Compound & Space group & System & Theory & Surface energy [J/m²] \\
\hline
CsAlCl4 & Pnma & (100) surface, 11.6 Å film & r²SCAN & 0.11 \\
Cu$_2$Nb (21$\bar{3}$0) surface & P6/mmm & - & r²SCAN & 2.50 \\
CoRhSe$_4$Ti (010) surface & Cm & 5.2 Å thick film & PBEsol & 0.81 \\
CoSbSe (102) surface & P2/m & - & r²SCAN & 0.76 \\